Simulation summary

Al<sub>2</sub>PtHf [Cmcm, no. 63]; r2SCAN; field gradient Vzz (Al): 1.13 ×10²¹ V/m²; field gradient's asymmetry (Al): 0.02
Al<sub>4</sub>NiMg [Cmcm, no. 63]; r2SCAN; field gradient Vzz (Mg): 1.70 ×10²¹ V/m²; field gradient's asymmetry (Mg): 0.41; quadrupole coupling size (Mg): 8.18 MHz; highest NQR line (Mg): 2.38 MHz; field gradient Vzz (Ni): 1.52 ×10²¹ V/m²; field gradient's asymmetry (Ni): 0.02
C6H11AlCl2O [P-1]; r2SCAN+rVV10; field gradient Vzz (Al): 2.27 ×10²¹ V/m²; field gradient's asymmetry (Al): 0.04; quadrupole coupling size (Al): 8.03 MHz; highest NQR line (Al): 2.41 MHz; field gradient Vzz (O): 12.8 ×10²¹ V/m²; field gradient's asymmetry (O): 0.71
Ho<sub>5</sub>NiSb<sub>2</sub> [Pnma]; r2SCAN+rVV10; field gradient Vzz (Ni): -2.92 ×10²¹ V/m²; field gradient's asymmetry (Ni): 0.71; quadrupole coupling size (Ni): 11.4 MHz; highest NQR line (Ni): 6.17 MHz; field gradient Vzz (Sb): -5.57 ×10²¹ V/m²; field gradient's asymmetry (Sb): 0.74
PdZr<sub>3</sub>Sc<sub>3</sub>Te<sub>2</sub> [P-62m, no. 189]; r2SCAN; field gradient Vzz (Te): -8.87 ×10²¹ V/m²; field gradient's asymmetry (Te): 0.00
In<sub>2</sub>TlKTe<sub>4</sub> [I422, no. 97]; r2SCAN+rVV10; field gradient Vzz (In): -2.00 ×10²¹ V/m²; field gradient's asymmetry (In): 0.14; quadrupole coupling size (In): 37.4 MHz; highest NQR line (In): 6.21 MHz; field gradient Vzz (Te): -32.6 ×10²¹ V/m²; field gradient's asymmetry (Te): 0.42
BaVO3Cl [Pnma]; r2SCAN; field gradient Vzz (Ba): -2.74 ×10²¹ V/m²; field gradient's asymmetry (Ba): 0.59; quadrupole coupling size (Ba): 15.6 MHz; highest NQR line (Ba): 8.25 MHz; field gradient Vzz (V): -1.78 ×10²¹ V/m²; field gradient's asymmetry (V): 0.96
AuIrBa<sub>4</sub> [I4/mcm, no. 140]; r2SCAN; field gradient Vzz (Ba): -1.45 ×10²¹ V/m²; quadrupole coupling size (Ba): 8.29 MHz; highest NQR line (Ba): 4.45 MHz
ZnNiCaGe<sub>2</sub> [I-4m2, no. 119]; r2SCAN; field gradient Vzz (Ca): 0.22 ×10²¹ V/m²; field gradient's asymmetry (Ca): 0.00; quadrupole coupling size (Ca): 0.221 MHz; highest NQR line (Ca): 0.047 MHz; field gradient Vzz (Ni): 1.32 ×10²¹ V/m²; field gradient's asymmetry (Ni): 0.00
TiMnCu<sub>2</sub>S<sub>4</sub> [I-42m, no. 121]; r2SCAN; field gradient Vzz (Cu): -1.00 ×10²¹ V/m²; field gradient's asymmetry (Cu): 0.02; quadrupole coupling size (Cu): 5.33 MHz; highest NQR line (Cu): 2.66 MHz; field gradient Vzz (Mn): 1.68 ×10²¹ V/m²; field gradient's asymmetry (Mn): 0.01
PaNaSe<sub>2</sub>S [Cmcm, no. 63]; r2SCAN+rVV10; field gradient Vzz (Se): 1.22 ×10²¹ V/m²; field gradient's asymmetry (Se): 0.99; field gradient Vzz (S): -0.87 ×10²¹ V/m²; field gradient's asymmetry (S): 0.75; quadrupole coupling size (S): 1.45 MHz; highest NQR line (S): 0.792 MHz
Pt<sub>2</sub>YSi<sub>2</sub> [I4/mmm, no. 139]; r2SCAN; field gradient Vzz (Y): -1.23 ×10²¹ V/m²; field gradient's asymmetry (Y): 0.00; field gradient's asymmetry (Si): 0.00